Within DFT (PBEsol), trigonal NbWMo (P3m1) is found to have a cell volume V of 48.23 Å³ and a number of formula units Z of 1.

Within r²SCANh, Ba6SbB3S12 (P21/c) is found to have a cell volume V of 2289 Å³ and a number of atoms in the cell of 88.